{"formula": "CaNiSc4O8", "sg": "R3m", "xc": "r²SCAN+U", "energy above hull (E_hull) [meV per atom]": 83, "ρ [g/cm^3]": 3.85}